DFT results

Within r²SCAN+rVV10, BaAuSF (space group P4/nmm) is found to have a unit cell volume of 163.6 Å³ and a number of atoms in the cell of 8. Within HSEsol, WMoRu6 (space group P-6m2) is found to have a unit cell volume of 108.0 Å³, a number of formula units Z of 1 and a volume per atom of 13.50 Å³. Within r²SCAN, UPuFeIr (space group F-43m) is found to have a unit cell volume of 276.3 Å³ and a number of formula units Z of 4. Y-124 (Ba2YCu4O8) (space group Cmmm) was studied in HSE06+D3, where its unit cell volume equals 394.8 Å³, its number of formula units Z equals 2 and its volume per atom equals 13.16 Å³. Ti (space group Im-3m) was studied in GFN1-xTB (tight binding), where its unit cell volume (2 atoms) equals 35.59 Å³ and its volume per atom equals 17.80 Å³. Within HSE06, FeGeN2 (space group P6_3/mmc) is found to have a unit cell volume of 82.10 Å³, a number of atoms in the cell of 8 and a volume per atom of 10.26 Å³. Within r²SCAN+rVV10, Cs2O (space group P-3m1) is found to have a unit cell volume of 97.20 Å³ and a number of formula units Z of 1. Within MACE-MPA-0 (machine-learned potential), CdZn2O3 (space group P3m1) is found to have a unit cell volume (Z = 1) of 82.94 Å³. Within HSE06, CdHgZn2S4 (space group I-4) is found to have a unit cell volume of 361.9 Å³ and a number of atoms in the cell of 16. Within PBE+D3(BJ), Al4B4N4AsP3 (space group P-6m2) is found to have a unit cell volume (Z = 1) of 228.7 Å³. Within r²SCAN, rock-salt sodium iodide is found to have a unit cell volume (8 atoms) of 268.4 Å³. Within SevenNet-l3i5 (machine-learned potential), Mg2Sn2STe3 (space group Pmmm) is found to have a unit cell volume of 219.8 Å³ and a number of formula units Z of 1. Within PBEsol, Ba2RuRhSi2 (space group P-4m2) is found to have a unit cell volume of 155.9 Å³ and a number of atoms in the cell of 6. manganese(II) sulfide (MnS) (space group Fm-3m) was studied in SevenNet-0 (machine-learned potential) (remark: not the ground state), where its unit cell volume (8 atoms) equals 134.7 Å³. Within PBEsol, BeZnSe2 (space group Pmn2_1) is found to have a unit cell volume (Z = 2) of 155.6 Å³. Within r²SCAN, beta-calcium metaphosphate is found to have a unit cell volume (72 atoms) of 919.4 Å³. Hf2ZrNi4Si4 (space group Immm) was studied in r²SCAN, where its unit cell volume (22 atoms) equals 306.5 Å³. TiCo2Ge (space group Pm-3m) was studied in r²SCAN, where its unit cell volume equals 200.1 Å³ and its number of formula units Z equals 4. LiAgO2 (space group C2/m) was studied in SCAN, where its unit cell volume equals 85.55 Å³ and its number of atoms in the cell equals 8. Within PBE, TmHoMnB2 (space group Pnma) is found to have a unit cell volume (20 atoms) of 337.6 Å³. Within PBEsol, TiMoGe2Si2 (space group Amm2) is found to have a unit cell volume (Z = 2) of 172.2 Å³. Within r²SCAN, Ba2Pd3Al9 (space group C2/c) is found to have a unit cell volume of 1068 Å³ and a number of atoms in the cell of 56. KBiSeTe (space group R3m) was studied in PBEsol, where its unit cell volume (hexagonal axes) equals 393.2 Å³ and its number of formula units Z equals 3. Within r²SCAN, Pu4CeCo3 (space group I4/mcm) (remark: doubtful) is found to have a unit cell volume (Z = 4) of 665.0 Å³ and a volume per atom of 20.78 Å³. Ga3AlPAs3 (space group Cm) was studied in GFN1-xTB (tight binding), where its unit cell volume (16 atoms) equals 367.8 Å³. CaZn2O3 (space group Immm) was studied in PBEsol, where its unit cell volume equals 136.8 Å³ and its number of atoms in the cell equals 12. Within BLYP+D3(BJ), ZnCdSSe (space group Cm) is found to have a unit cell volume of 387.1 Å³, a number of formula units Z of 4 and a volume per atom of 24.20 Å³. LiCd2InTe2Se2 (space group Fmm2) was studied in HSE06, where its unit cell volume (Z = 4) equals 985.5 Å³ and its volume per atom equals 30.80 Å³. Within r²SCAN+SOC, LaV2Si2C (space group P4/mmm) is found to have a unit cell volume of 92.69 Å³, a number of formula units Z of 1 and a volume per atom of 15.45 Å³. Rb2KTlI4 (space group P2/m) was studied in HSE06, where its unit cell volume equals 386.9 Å³, its number of atoms in the cell equals 8 and its volume per atom equals 48.37 Å³. MgBeSiO4 (space group I-4) was studied in r²SCAN, where its unit cell volume (14 atoms) equals 142.7 Å³. Within r²SCAN, Zr3Fe2CoO (space group Fd-3m) is found to have a unit cell volume of 1658 Å³ and a number of atoms in the cell of 112.